- MoAl5 (P6_322), holes: HSE06 with spin–orbit coupling thermopower S with 1e+18 carriers/cm³ at room temperature 3 μV/K, thermopower S with 1e+19 carriers/cm³ at room temperature 3 μV/K, thermopower S with 1e+21 carriers/cm³ at room temperature 2 μV/K
- Sr3PdSn3Bi2 (P-62m): DFT-r2SCAN mean atomic volume 30.2 Å³ per atom
- ZnIn2SnO6 (R3), +2.4% uniaxial strain along [0001]: r²SCAN+rVV10 energy relative to the unstrained structure 3.639 meV per atom, uniaxial normal stress (compression negative) 4.109 GPa
- La4ScTe5 (I4/mmm): r²SCAN+rVV10 resistivity–mean free path product along the worst axis 25.4 ×10⁻¹⁶ Ω m²
- AcCuZnP2 (P3m1): DFT-r2SCAN mean energy of the filled zinc 3d states measured from the valence band edge -7.68 eV, P 3p PDOS per atom integrated over occupied states 4.2, mean energy of the filled phosphorus 3p states measured from the valence band edge -3.20 eV
- CaPaNi2P2 (P-3m1): DFT-r2SCAN mean atomic volume 17.2 Å³ per atom
- La4Co2Ni (I-42d): DFT-r2SCAN unscreened plasma energy of the conduction electrons 1.59 eV, minimum principal-axis bare plasma energy ħω_p,min 1.35 eV, lowest plasmon energy ħω_pl 10.28 eV, localized surface plasmon resonance quality factor −ε1/ε2 at 633 nm 0.32, solar-weighted absorptance of an optically thick sample 37 %, VLT (10 nm film) 18 %
- CdGeAsP (Cc), electrons: HSE06 with spin–orbit coupling thermopower S with 1e+18 carriers/cm³ at 600 K -264 μV/K, thermopower S with 1e+19 carriers/cm³ at 600 K -107 μV/K
- WPt4Pd (Pmmm): DFT-r2SCAN mean atomic volume 15.2 Å³ per atom
- Ca2CuAu2 (Immm): DFT-r2SCAN bulk modulus 66 GPa
- Tl2NiRh3F12 (R-3m): DFT-HSE06 calculated energy gap for one spin direction 3.56 eV
- Y1.3Sc0.7Si2O7 (C2/m), random alloy: DFT-r2SCAN (remark: The cell didn't keep the structure that is given, since the atoms of one kind of site moved 0.11 Å together, so its values are those of a distorted form) mean bond length dav(Y–O) 2.27 Å, mean bond length dav(Sc–O) 2.14 Å
- ScPo (P63/mmc): DFT-PBEsol bulk modulus 60 GPa
- YCuSn (P63mc): PET-OMAD-S (machine-learned potential) mean atomic volume 20.8 Å³ per atom
- IrPt3Si4 (Pm): DFT-r2SCAN bulk modulus 206 GPa
- Sr2ZrNbO6 (P2_1/c): DFT-r2SCAN bulk modulus 167 GPa
- TiRuNi2Si5 (P3m1): DFT (LDA) (remark: doubtful: it includes the strain energy of another functional's geometry) formation energy per atom -0.49 eV/atom
- LiFe2Br6 (C2/c): DFT-HSE06 calculated minimum vertical gap between the valence and conduction bands 1.96 eV
- DyCuIn (0001) (P-62m): DFT-r2SCAN E_surf 1.37 J/m^2
- Y2MgSe4 (110) (Fd-3m), top layer a half-occupied layer of YSe2, then YMgSe2, from the bulk band edges: r²SCAN+rVV10 surface ionization energy 6.21 eV
- Ag3CrF7 (Cm): DFT-HSE06 (remark: doubtful) calculated energy gap 0.79 eV
- Sb8Se9 (R-3m): SevenNet-0 (machine-learned potential) (remark: doubtful: it includes the strain energy of another functional's geometry) formation energy per atom -0.23 eV/atom
- LaCdZnAl2 (I-4m2): DFT-r2SCAN ρ_calc 5.694 g/cm^3, mean NN distance 2.764 Å, a 4.403 Å, c lattice constant 11.15 Å, ⟨d⟩ from the Cd site to its 4 NNs 2.669 Å
- Co3Ga3Ge (R-3m): DFT-r2SCAN imaginary dielectric function ε2 (interband only) at 3 eV 7.1, imaginary dielectric function ε2 (interband only) at 5 eV 14
- AgNb0.75Ta0.25O3/KTaO3 interface grown on AgNb0.75Ta0.25O3(001): a dielectric-dependent hybrid with spin–orbit coupling (remark: this method failed a lab check: barrier for electrons) barrier height for electrons going from AgNb0.75Ta0.25O3 to KTaO3 0.509 eV
- MgAgAs-type HfNiSn, at 300 K: DFT-r2SCAN median MFP of heat-carrying phonons 74 nm, median vg (heat carriers) 2.6 km s⁻¹, median relaxation time of heat-carrying phonons 22 ps
- Ca2ZnO3 (Cmc2_1), holes: r²SCAN with spin–orbit coupling thermopower S with 1e+18 carriers/cm³ at room temperature 773 μV/K, thermopower S with 1e+19 carriers/cm³ at room temperature 574 μV/K, thermopower S with 1e+20 carriers/cm³ at room temperature 376 μV/K, thermopower S with 1e+21 carriers/cm³ at room temperature 173 μV/K
- B9C3N8 (R-3m): DFT-r2SCAN net magnetic moment μ 0.00 μB/atom
- Y3PdSi3 (C2/m): DFT-r2SCAN ε1 at 633 nm 7.1, absorptive part ε2 of the complex permittivity for 633 nm light 14
- NaBiSn2S4 (Fmm2): DFT-r2SCAN shortest Bi–S distance 2.64 Å, shortest Sn–S distance 2.74 Å, shortest Na–S distance 2.91 Å
- NiInO3 (R3c): r²SCAN+U (remark: has imaginary modes) most negative phonon frequency -243 1/cm
- CuGePS (Pca2_1): r²SCANh optical permittivity ε_opt 10.02, lowest zone-centre optical mode frequency 69 1/cm, maximum zone-center phonon frequency with LO-TO splitting 411 1/cm